* Li2SrGeS4 (I-42m), F on S's site: r2SCAN with HSE06 band edges ZPL energy for hole capture by the -1 charge state 1.93 eV, d$_{FC}$ (hole capture, initial charge state -1) 0.89 eV, ⟨ħω⟩ (h⁺ capture, initial q = -1) 32 meV, lower bound to the Huang-Rhys S factor for hole capture at a centre in charge state -1 27.4, classical energy barrier for hole capture by multiphonon emission at charge -1 0.31 eV, emission peak energy for radiative hole capture in charge state -1 1.05 eV
* Li$_8$Nb$_2$O$_9$ (P-1, No. 2), Mg-for-Li substitution, site multiplicity 2, Wyckoff letter i, coordinates 0.29, 0.63, 0.05: r2SCAN with HSE06 band edges (remark: further charges may be stable) ZPL energy for hole capture by the 0 charge state 4.12 eV, d$_{FC}$ (hole capture, initial charge state 0) 0.89 eV, ⟨ħω⟩ (h⁺ capture, initial q = 0) 90 meV, lower bound to the Huang-Rhys S factor for hole capture at a centre in charge state 0 9.9, classical energy barrier for hole capture by multiphonon emission at charge 0 2.94 eV, emission peak energy for radiative hole capture in charge state 0 3.23 eV
* C$_9$H$_{10}$N$_4$S$_2$ (P-1, No. 2), H vacancy, site multiplicity 2, Wyckoff letter i, coordinates 0.13, 0.06, 0.0: r2SCAN+rVV10 with HSE06 band edges (remark: further charges may be stable) ZPL energy for hole capture by the -1 charge state 2.96 eV, d$_{FC}$ (hole capture, initial charge state -1) 0.31 eV, ⟨ħω⟩ (h⁺ capture, initial q = -1) 105 meV, classical energy barrier for hole capture by multiphonon emission at charge -1 5.74 eV, emission peak energy for radiative hole capture in charge state -1 2.66 eV, emission FWHM at room temperature for hole capture in charge state -1 0.43 eV
* α-silicon nitride, vanadium-for-Si substitution, 6c position, (x, y, z) = (0.08, 0.51, 0): DD-RSH-CAM ZPL energy for electron capture by the 0 charge state 4.22 eV
* ZnRhF$_5$ (C2/c, No. 15), Dy-for-Zn substitution: r2SCAN with HSE06 band edges (remark: further charges may be stable) ZPL energy for hole capture by the 0 charge state 2.04 eV, d$_{FC}$ (hole capture, initial charge state 0) 0.83 eV, ⟨ħω⟩ (h⁺ capture, initial q = 0) 48 meV, lower bound to the Huang-Rhys S factor for hole capture at a centre in charge state 0 17.1, classical energy barrier for hole capture by multiphonon emission at charge 0 0.45 eV, emission peak energy for radiative hole capture in charge state 0 1.21 eV
* MgCd$_4$S$_5$ (I-4, No. 82), Ni-for-Mg substitution: r2SCAN+rVV10 with HSE06 band edges ZPL energy for electron capture by the +1 charge state 1.96 eV, relaxation energy for electron capture in charge state +1 0.33 eV, avg. phonon energy (e⁻ capture at q = +1) 31 meV, HR factor S, lower limit (e⁻ capture, charge state +1) 10.6, classical barrier height E$_b$ for radiationless electron capture at defect charge +1 2.00 eV, E$_{em}$ (radiative e⁻ capture, initial charge +1) 1.63 eV
* β-SrCN2 (R-3m), S on N's site: r2SCAN with HSE06 band edges ZPL energy for hole capture by the -1 charge state 2.34 eV, d$_{FC}$ (hole capture, initial charge state -1) 1.50 eV, emission peak energy for radiative hole capture in charge state -1 0.84 eV, emission FWHM at room temperature for hole capture in charge state -1 0.67 eV
* CoSbS3 (Pnma), S vacancy, site 4c at 0.28 0.25 0.21: r2SCAN with HSE06 band edges (remark: further charges may be stable) ZPL energy for hole capture by the -1 charge state 0.78 eV, d$_{FC}$ (hole capture, initial charge state -1) 0.16 eV, ⟨ħω⟩ (h⁺ capture, initial q = -1) 29 meV, lower bound to the Huang-Rhys S factor for hole capture at a centre in charge state -1 5.5, classical energy barrier for hole capture by multiphonon emission at charge -1 0.62 eV, emission peak energy for radiative hole capture in charge state -1 0.63 eV
* anatase titanium dioxide, O self-interstitial: DFT-HSE06 (remark: further charges may be stable) ZPL energy for electron capture by the +3 charge state 2.62 eV, relaxation energy for electron capture in charge state +3 1.29 eV, avg. phonon energy (e⁻ capture at q = +3) 95 meV, HR factor S, lower limit (e⁻ capture, charge state +3) 13.5, classical barrier height E$_b$ for radiationless electron capture at defect charge +3 0.34 eV, E$_{em}$ (radiative e⁻ capture, initial charge +3) 1.33 eV
* alpha-NaFeO2-type SrHfN$_2$, N self-interstitial: r2SCAN with HSE06 band edges (remark: further charges may be stable) ZPL energy for hole capture by the -1 charge state 0.84 eV, d$_{FC}$ (hole capture, initial charge state -1) 0.65 eV
* NaAu(IO$_3$)$_4$ (P1, No. 1), Au vacancy: r2SCAN with HSE06 band edges (remark: further charges may be stable) ZPL energy for hole capture by the -1 charge state 1.95 eV, d$_{FC}$ (hole capture, initial charge state -1) 1.16 eV, emission peak energy for radiative hole capture in charge state -1 0.79 eV, emission FWHM at room temperature for hole capture in charge state -1 0.59 eV
* MgCd$_7$Te$_8$ (F-43m, No. 216), F-for-Te substitution, 16e site (0.12, 0.12, 0.12): r2SCAN+rVV10 with HSE06 band edges ZPL energy for electron capture by the 0 charge state 0.95 eV, relaxation energy for electron capture in charge state 0 0.76 eV, avg. phonon energy (e⁻ capture at q = 0) 10 meV, HR factor S, lower limit (e⁻ capture, charge state 0) 76.4, classical barrier height E$_b$ for radiationless electron capture at defect charge 0 0.01 eV